Simulation summary

alpha-cristobalite GeO₂ | DD-RSH-CAM | calculated energy band gap: 7.9 eV [measured: GeO2 (rutile, P42/mnm): band gap 4.68 eV]
PdAg₅ (space group No. 65) | r²SCAN | calculated energy band gap: 0.0 eV
V9Cu (space group Cmmm), (010) surface, 5.9 Å film | r2SCAN+rVV10 | calculated energy band gap: 0.0 eV
FePd3Ni4 (space group I4/mmm) | HSE06 | calculated energy band gap: 0.0 eV
BaHN (space group No. 62) | revM06 | calculated energy band gap: 3.9 eV
CsKAs (space group No. 194) | DD-RSH-CAM with spin-orbit coupling | calculated energy band gap: 0.9 eV
BaCu₂HfS₄ (space group No. 23), on the lattice of BaCu2HfSe4 | BLYP | calculated energy band gap: 1.6 eV
AuCrTe₂(11-20) surface (space group No. 166), 5.9 Å film | HSE12s | calculated energy band gap: 0.0 eV
AgAlSe₂ (space group No. 156), -1.5% uniaxial strain along [1-100] | r²SCAN | calculated energy band gap: 1.4 eV [measured: unstrained AgAlSe2 (chalcopyrite, I-42d): band gap 2.55 eV]
LaRhGeO5 (space group Pbam) | r²SCAN | calculated energy band gap: 1.2 eV
Ba₄C₇ (space group No. 19) | HSE06 | calculated energy band gap: 1.8 eV
CsZn2(BO3)Cl2 (space group R32) | r²SCAN | calculated energy band gap: 4.4 eV